Calculated properties

According to r²SCAN, RuRh2Pd (R-3m) has an imaginary part of the dielectric constant due to interband transitions at 3 eV of 17 and an imaginary part of the dielectric constant due to interband transitions at 5 eV of 4.0. According to r²SCAN, Sc2GaSi (P2_1/m) has an imaginary part of the dielectric constant due to interband transitions at 0.5 eV of 28, an imaginary part of the dielectric constant due to interband transitions at 0.75 eV of 31, an imaginary part of the dielectric constant due to interband transitions at 1 eV of 19, an imaginary part of the dielectric constant due to interband transitions at 1.25 eV of 14, an imaginary part of the dielectric constant due to interband transitions at 1.5 eV of 14 and an imaginary part of the dielectric constant due to interband transitions at 2 eV of 13.